* orthorhombic La₂PdN [Cmcm]: r²SCAN elastic constant (C11) 127 GPa, elastic constant (C12) 63.8 GPa, elastic constant (C13) 53.3 GPa, elastic constant (C22) 133 GPa, elastic constant (C23) 73.5 GPa, elastic constant (C33) 127 GPa
* trigonal Pd₂PtBi₆ [P-31m]: r2SCAN+rVV10 elastic constant (C11) 118 GPa, elastic constant (C12) 71.3 GPa, elastic constant (C13) 73.1 GPa, elastic constant (C33) 85.9 GPa, elastic constant (C44) 43.5 GPa, elastic constant (C15) 9.0 GPa
* YAg2Zn2V3O12 [I41/acd], temperature: 300: r²SCAN lattice thermal conductivity in its best direction at 300 K by the Boltzmann equation in r2SCAN 1.66 W/(m K), mean lattice thermal conductivity with one isotope of each element at 300 K by the Boltzmann equation in r2SCAN 1.42 W/(m K), share of the heat-carrying phonons' scattering that is by four-phonon collisions at 300 K by the Boltzmann equation in r2SCAN 11.0 %, free path beyond which half of the heat is carried at 300 K by the Boltzmann equation in r2SCAN 15.3 nm, lattice thermal conductivity along a at 300 K by the Boltzmann equation in r2SCAN 1.29 W/(m K), lattice thermal conductivity along b at 300 K by the Boltzmann equation in r2SCAN 1.29 W/(m K)
* orthorhombic BaNd₂O₄ [Pnma]: r2SCAN shifted to the HSE06 gap (remark: 4f levels left out) onset of direct absorption at 1 per μm 5.00 eV, theoretical onset above band gap 0.45 eV, onset of direct absorption at 10 per μm 5.78 eV, direct absorption at 589 nm 0.00 per μm, efficiency of an ideal solar cell 0.5 μm thick by direct absorption 0.0 %